{"compound": "SrNiGa6", "space_group": "P4/mmm", "method": "MACE-MPA-0 (machine-learned potential)", "bulk modulus K [GPa]": 61}